Calculated properties

Task: estimate the r2SCAN+rVV10 result for VWSe4 (P-6m2).
Answer: volume per atom 20.6 Å^3/atom

Task: estimate the r²SCAN result for FePd15Cu4 (P4/mmm).
Answer: density of states at the Fermi level 0.97 per eV per atom